PBEsol gives PSc$_{5}$Se$_{4}$ (I4/m) (pressure: 8 GPa) a cell volume per atom of 18 A^3/atom.

r2SCAN+rVV10 with HSE06 band edges gives N on O's site in α-V2O5 (Pmmn) (site 4e at 0.25 0.1 0.49) a ZPL for capture of a valence-band hole (initial charge state -1) of 1.93 eV, an E$_{rel}$ (h⁺ capture at q = -1) of 0.79 eV, a mean energy of the phonons coupled to hole capture by a centre of charge -1 of 84 meV, a Huang–Rhys factor S (lower bound, hole capture, q = -1) of 9.4, a classical hole capture barrier from the configuration coordinate diagram (initial charge -1) of 0.41 eV and an emission peak energy for radiative hole capture in charge state -1 of 1.14 eV.

r²SCAN gives ScNbPd2Sn2 (R3m) a cell volume per atom of 21 A^3/atom.

HSE06 predicts that LaC (I4/mmm) (remark: doubtful: it includes the strain energy of another functional's geometry) has an E$_{form}$ of 0.3 eV per atom.

HSE06 gives O$_{8}$Po$_{3}$Ti (Ia-3) a static dielectric constant of 51.

r2SCAN+rVV10 predicts that the Ni(111)–YF$_{3}$(001) interface (remark: this method failed a lab check: a work of adhesion's change between two substrates) has a reversible work per unit area to separate the interface into two free surfaces of 0.79 J/m2, a work of adhesion (lesser of the work of separation and twice the metal surface energy) of 0.79 J/m2 and an equilibrium wetting angle θ$_{eq}$ of 133 °.

r²SCAN predicts that a (010) slab of ordered Cd$_{0.25}$Zn$_{0.75}$O (Pmn2$_{1}$) (top layer Zn$_{2}$O$_{2}$, then O, from the bulk band edges) has a surface electron affinity χ of 5.5 eV.

r2SCAN+rVV10 with HSE06 band edges gives I4/mmm Ba2SnO4(001) on I41/a BaMoO4(001) a valence band offset ΔE$_{v}$ (positive if lower in BaMoO$_{4}$) of 2.12 eV and a conduction band offset ΔE$_{c}$ (positive if lower in BaMoO$_{4}$) of 1.02 eV.